thallium fluoride (TlF4) in C2/m was studied in r²SCAN+rVV10, where its m*_DOS,h equals 14 m₀, its valence band effective density of states N_v at 300 K equals 1.3e+21 cm⁻³ and its energy separation between the two highest valence bands equals 0.00 eV.

Measurements on LaPt2 (Fd-3m) find a Debye temperature of 236 K. Within r²SCAN, C15 LaPt2 in Fd-3m (remark: metallic, and in good metals electrons carry most of the heat) is found to have a Wiedemann–Franz electronic thermal conductivity at 300 K of 26 W/(m K), a Pugh ratio (K/G) of 2.45, a longitudinal wave velocity of 4.05 km s⁻¹, a speed of sound (transverse waves) of 2.08 km s⁻¹, an average acoustic velocity of 2.33 km s⁻¹, a θ_Debye of 256 K and a minimum lattice contribution to the thermal conductivity of 0.62 W/(m K).